Calculated properties

HSE gives rhombohedral Ti$_{2}$Cr$_{2}$C$_{3}$ in R$\bar{3}$m, rhombohedral (on the lattice of Ti2Mo2C3) a spin polarization ratio near the Fermi energy of 35.35 % and a largest local spin magnetic moment μ$_{spin}$ of 2.387 Bohr magnetons.

optB88-vdW gives trigonal Co$_{2}$Ga$_{2}$Se$_{5}$ in P$\bar{3}$m1, trigonal a spin polarization ratio near the Fermi energy of 46.65 % and a largest local spin magnetic moment μ$_{spin}$ of 1.041 Bohr magnetons.